{"formula": "Cu5CoPt2Ni6", "sg": "Cm", "xc": "PET-OMat-S (machine-learned potential)", "unit cell volume [Å³]": 335.1, "number of atoms in the cell": 28, "volume per atom [Å³]": 11.97}
{"formula": "MgCdHg4Se2Te4", "sg": "C2, monoclinic", "xc": "r2SCAN+rVV10", "unit cell volume (24 atoms) [Å³]": 708.9}
{"formula": "EuTaO4", "sg": "C2/c", "xc": "SevenNet-0 (machine-learned potential)", "unit cell volume (Z = 4) [Å³]": 320.2, "volume per atom [Å³]": 13.34}
{"formula": "LaCuAuSn2", "sg": "I-4m2, tetragonal", "xc": "r2SCAN", "unit cell volume [Å³]": 232.6, "number of atoms in the cell": 10, "volume per atom [Å³]": 23.26}
{"formula": "NbC", "sg": "Amm2, orthorhombic", "xc": "OFR2", "unit cell volume (Z = 2) [Å³]": 46.03, "volume per atom [Å³]": 11.51}
{"formula": "MgAg2SiTe4", "sg": "I-4, tetragonal", "xc": "SevenNet-0 (machine-learned potential)", "unit cell volume (Z = 2) [Å³]": 513.4}
{"formula": "alpha-Cd3P2", "xc": "optB88-vdW", "unit cell volume (40 atoms) [Å³]": 972.8}
{"formula": "CsCaGaS3", "sg": "Cmcm, orthorhombic", "xc": "r2SCAN+rVV10", "unit cell volume [Å³]": 665.0, "number of atoms in the cell": 24}